DFT results

When Co3Ga2Ge (space group Cmmm) is calculated with DFT-r2SCAN, the colour CIELAB (L*) is 73, the colour CIELAB (b*) is -1 and the colour CIELAB (C*) is 1.
When NiSbO₄ (space group I4₁md, #109) is calculated with r2SCAN+U, the colour CIELAB (L*) is 47, the colour CIELAB (a*) is 26, the colour CIELAB (b*) is 12 and the colour CIELAB (C*) is 28.
We ran DFT-r2SCAN on Y₃GeSe₂ (space group P3̄m1, #164) and found that its colour CIELAB (L*) is 64, its colour CIELAB (a*) is 0.00, its colour CIELAB (b*) is 2 and its colour CIELAB (C*) is 2.
When HfFeCoSi₂ (space group I4̄m2, #119) is calculated with DFT-r2SCAN, the colour CIELAB (L*) is 72, the colour CIELAB (a*) is 4, the colour CIELAB (b*) is 3 and the colour CIELAB (C*) is 4.